Calculated properties

tetragonal LuNi2In7 [I4/mmm] was studied in DFT-r2SCAN, where its total spin moment per formula unit equals 0.00 μB. cubic TiFeSb [F-43m] was studied in DFT-r2SCAN, where its total spin moment per formula unit equals 0.98 μB.